Computed values

r²SCAN gives Rb2SnO2 in P2_12_12_1, no. 19 a NLO coefficient d_powder of 1.56 pm/V, a max. d_SHG (all polarizations parallel) of 2.13 pm/V and a Miller's delta of 0.095 pm/V. r2SCAN+U gives Sr3FeRhO7 in I4mm, no. 107 a d(log moment)/d(log volume) of 0.42 and a bulk modulus under hydrostatic loading of 141 GPa. HLE17 gives Na2AuGaF6 in C2/m an electron effective mass m* of 0.89 m₀. r²SCAN gives PrVO4 in I41/amd (at 600 K) a κL of 4.6 W/(m·K), an isotopically pure κph of 4.6 W/(m·K), a κ_lat (grain size 100 nm) of 3.6 W/(m·K), a phonon thermal diffusivity of 1.8 mm²/s, an isochoric heat capacity per unit volume of 2.54 MJ/(m³ K) and a heat-capacity-weighted relative anharmonic linewidth (% of phonon frequency) of 4.1. r2SCAN shifted to the HSE06 gap predicts that Li3CeBi2Se6 in C2/m, no. 12 has a computed onset energy in excess of the band gap Eg of 1.34 eV, a direct absorption onset at α = 10 μm⁻¹ of 4.17 eV, a linear absorption coefficient (direct transitions, 589 nm) of 0.00 per μm and an ideal PCE at 0.5 μm absorber thickness (direct transitions only) of 1.7 %. HSE06 + SOC predicts that n-type conduction in LaTaO4 in Pbca, no. 61 has a peak relaxation-time-normalized power factor at 300 K of 11 ×10¹⁰ W/(m K² s), a peak relaxation-time-normalized power factor at 600 K of 21 ×10¹⁰ W/(m K² s) and a peak relaxation-time-normalized power factor at 900 K of 31 ×10¹⁰ W/(m K² s). r²SCAN predicts that Ca3Pt2In in Immm, no. 71 has a density of states at the Fermi level of 0.59 per eV per atom. r2SCAN shifted to the HSE06 gap predicts that RbO3 in P2_1, no. 4 has a long-wavelength limit of the optical refractive index n∞ of 1.58, a high-frequency dielectric constant of 2.51, a refractive index at 589 nm of 1.62, a birefringence Δn at long wavelengths of 0.290, an optical birefringence at 589 nm of 0.344 and a Vd of 18. r²SCAN predicts that CaEu2V2O8 in R-3m, no. 166 has an electric field gradient Vzz at Ca of -5.06 ×10²¹ V/m², an EFG asymmetry parameter η at the Ca site of 0.00, a Ca NQCC (absolute value) of 5.00 MHz, a highest ν_NQR(Ca) of 1.07 MHz, an electric field gradient Vzz at Eu of -30.4 ×10²¹ V/m² and an EFG asymmetry parameter η at the Eu site of 0.00. r²SCAN predicts that RbGeP in R3m, no. 160 has a wavenumber of the lowest-lying optical phonon at the Brillouin zone centre (negative if imaginary) of 72.98 1/cm, an average lattice thermal conductivity at 300 K of 4.211 W/(m·K), an in-plane (⊥ c) lattice thermal conductivity at 300 K of 5.082 W/(m·K), a c-axis phonon thermal conductivity κph at T = 300 K of 2.469 W/(m·K) and an average lattice thermal conductivity of the isotopically pure crystal at 300 K of 4.375 W/(m·K). GGA-PBEsol predicts that BaAl2TiO6 in R32 has an atomic volume of 10.6 Å^3/atom. r2SCAN+rVV10 with HSE06 band edges predicts that NaCl(100) grown on BaWO4(001) has a valence-band edge of NaCl above that of BaWO4 of 0.179 eV and a conduction-band edge of NaCl above that of BaWO4 of 0.649 eV. r2SCAN with HSE06 band edges gives Li vacancy in LiZn(CO3)(OH) in Pmn21 (remark: further charges may be stable) a ZPL (e⁻ capture at q = 0) of 4.01 eV, a reorganization energy for electron capture by the q = 0 defect of 1.33 eV, a mean energy of the phonons coupled to electron capture by a center of charge 0 of 102 meV, a lower-bound Huang-Rhys factor for capture of an electron by the defect with charge 0 of 13.1, a classical CC-diagram barrier to nonradiative electron trapping by a defect of charge 0 of 1.35 eV and a peak emission energy Eem for electron capture at charge 0 (if radiative) of 2.68 eV. r2SCAN with HSE06 band edges gives a HfY gate electrode on a-Al2O3 (remark: a learned potential made the glass; doubtful) a p-SBH of 4.949 eV. r²SCAN predicts that SrBi2B4O10 in P-1, no. 2 has an elastic stiffness constant C11 of 146 GPa, an elastic stiffness constant C12 of 26.5 GPa, an elastic stiffness constant C13 of 53.4 GPa, an elastic stiffness constant C22 of 71.7 GPa, an elastic stiffness constant C23 of 32.9 GPa and an elastic stiffness constant C33 of 155 GPa. r²SCAN gives MnO(SeO4) in C2/c, no. 15 a modulus of rigidity of 51 GPa and a modulus of elasticity in tension of 126 GPa. r2SCAN + SOC gives n-type conduction in CaSn5Se6 in C2/m, no. 12 (remark: The undoped crystal's own electrons and holes change the coefficient by 10 μV/K or more up to 10¹⁹ per cm³ at 600 K and up to 10¹⁹ at 900 K, and the second set's often at heavier doping and lower temperature too. Those values hang on the gap, and on giving electrons and holes the same relaxation time. r2SCAN usually makes a gap too narrow. HSE06 gives these bands a gap of 0.35 eV) a thermopower S with 1e+18 carriers/cm³ at 300 K of -314 uV/K, a thermopower S with 1e+19 carriers/cm³ at 300 K of -175 uV/K, a thermopower S with 1e+20 carriers/cm³ at 300 K of -85 uV/K and a thermopower S with 1e+21 carriers/cm³ at 300 K of -27 uV/K. r2SCAN+rVV10 shifted to the HSE06 gap predicts that Li3LuI6 in C2 has a long-wavelength limit of the optical refractive index n∞ of 2.04, a high-frequency dielectric constant of 4.16, a refractive index at 589 nm of 2.10, a birefringence Δn at long wavelengths of 0.013, an optical birefringence at 589 nm of 0.016 and a Vd of 22. r²SCAN predicts that Hg3BeS4 in Amm2, no. 38 has a formation energy of -0.36 eV/atom. HISS gives Si in C2/m a computed lowest direct band-gap energy E_dir of 1.377 eV. Experiment gives Si (Fd-3m) a smallest direct gap of 3.4 eV (298 K, at Γ). RPBE predicts that the (100) surface plane of CaTbTl2 in P4/mmm, no. 123 (remark: on the TbTl side of (100), next to Tb and Tl) has an Ea(N2(g) dissociative adsorption, RPBE) of 0.31 eV. r²SCAN gives Sc6Co2Ge in Immm, no. 71 a formation energy of -0.36 eV/atom. HSE06 gives LaOsAl4 in Pmma (+2.4% biaxial strain in the (010) plane) a DOS within ~0.4 eV of EF of 0.306 states/eV per atom. HSE06 predicts that the (100) surface plane of ThCuPO in P4/nmm, no. 129 (3.9 Å thick film) has a surface IP of 4.13 eV. r²SCAN predicts that Hf4MnSb2 in I4/mcm, no. 140 has an elastic stiffness constant C11 of 160 GPa, an elastic stiffness constant C12 of 52.2 GPa, an elastic stiffness constant C13 of 46.3 GPa, an elastic stiffness constant C33 of 190 GPa, an elastic stiffness constant C44 of 42.4 GPa and an elastic stiffness constant C66 of 71.9 GPa. r2SCAN+U gives KSrCrO4 in Pnma a total magnetic moment per atom of 0.14 Bohr magnetons per atom. r²SCAN gives NpAsP in P4/nmm a density of states at the Fermi level of 0.49 per eV per atom. r²SCAN predicts that Ca2VO4Cl in Pbcm has an electric field gradient Vzz at V of 4.13 ×10²¹ V/m², an EFG asymmetry parameter η at the V site of 0.02, a V NQCC (absolute value) of 5.20 MHz, a highest ν_NQR(V) of 1.11 MHz, an electric field gradient Vzz at Cl of -4.45 ×10²¹ V/m² and an EFG asymmetry parameter η at the Cl site of 0.27. r2SCAN + SOC predicts that Hf4CoRu3 in Pmmm has a spin magnetization of 0.10 T. r2SCAN+rVV10 predicts that Ra2H2Te in I4/mmm, no. 139 has an energy above the hull (EAH) of 0.0 meV atom⁻¹, a cohesion energy of 3.25 eV/atom, a crystal density of 6.67 g/cm³ and a formation energy with SOC of -1.144 eV/atom. r²SCAN gives CsPdH2 in Cmcm, no. 63 a bulk elastic modulus of 21 GPa. r²SCAN predicts that a neutral antimony vacancy (V_Sb) in Mg4Pt15Sb in P4/mmm, no. 123 (in the antimony-rich limit) has a defect formation energy (no ionic relaxation) of 1.97 eV and a total moment difference (final − initial) of 0.0 Bohr magnetons.